r2SCAN meta-GGA gives BaSnSi3O9 (P-6c2) a compression modulus of 119 GPa.